Simulation summary

Y2Pt4AgAl3 (P-4m2)
functional: r²SCAN
B0: 135 GPa

ordered Cs0.5K0.5GaS2 (I422)
functional: PBEsol
longitudinal wave speed cL in a polycrystal: 3.660 km s⁻¹
transverse wave speed cT in a polycrystalline solid: 2.054 km s⁻¹
Debye temperature ΘD from the average sound velocity: 232.7 K

FeCo5 (C2/m)
functional: r²SCAN
Co–Co nearest-neighbor distance: 2.42 angstrom
nearest-neighbour Fe–Co distance: 2.43 angstrom

a-Al0.77Si0.23OxNy (N/(N+O) = 0.5)
functional: r2SCAN+rVV10
remark: a learned potential made the glass
isochoric specific heat capacity from harmonic phonons at 500 K: 0.997 J/g·K
isochoric specific heat capacity from harmonic phonons at 600 K: 1.06 J/g·K

ZnO(10-10) covered by Ni3Ge
functional: r²SCAN
interfacial energy: 1.55 J/m^2

ordered K1.5Na0.5AgSb (Pm)
functional: r2SCAN+rVV10
sodium electric field gradient (Vzz): 0.43 ×10²¹ V/m²
quadrupole asymmetry parameter for sodium: 0.45
abs(CQ) for Na: 1.09 MHz
highest-frequency Na NQR line: 0.561 MHz
silver electric field gradient (Vzz): -18.5 ×10²¹ V/m²
quadrupole asymmetry parameter for silver: 0.25

Hf2SnS4Se2 (P-3m1)
functional: rVV10
wavenumber of the lowest-lying optical phonon at the Brillouin zone centre (negative if imaginary): 16.80 1/cm

Cu2ZnSnS2Se2 (Fmm2)
functional: r²SCAN
formation energy: -0.52 eV per atom

La2RuB10 (Pbam)
functional: r²SCAN
remark: metallic, and in good metals electrons carry most of the heat
ratio of bulk modulus to shear modulus: 1.28
longitudinal sound velocity: 8.18 km s⁻¹
transverse speed of sound: 5.06 km s⁻¹
mean sound speed: 5.58 km s⁻¹
ΘD: 749 K
minimum lattice thermal conductivity: 2.1 W m⁻¹ K⁻¹

Co2ClF3 (R-3m)
functional: r2SCAN+U+rVV10
mass density: 3.52 g cm⁻³
formation energy with respect to competing phases: 242 meV atom⁻¹

Sb4AlNAs4 (I-4), +1% uniaxial strain along [110], other dimensions held
functional: r²SCAN
wavenumber of the lowest-lying optical phonon at the Brillouin zone centre (negative if imaginary): 58.15 1/cm

Sc3AuN (R-3c)
functional: r²SCAN
mean net atomic charge of Sc from Bader analysis: 1.61 e
mean net atomic charge of Au from Bader analysis: -2.81 e
mean net atomic charge of N from Bader analysis: -2.01 e

CaMn(PO4)2 (P-3)
functional: r2SCAN+U
volume: 11.2 Å3/atom

ZnHg2SSe2 (P3m1), at 3 GPa
functional: r²SCAN
volume: 20.4 Å3/atom

Na2SrNb2O7 (001) surface (I4/mmm)
functional: r2SCAN+rVV10
surface IP: 5.36 eV

M'-type yttrium tantalate, native yttrium interstitial (Y_i)
functional: r2SCAN with HSE06 band edges
(+3/+2) charge transition level above the VBM: 3.61 eV
(+3/+2) charge transition level below the CBM: 2.06 eV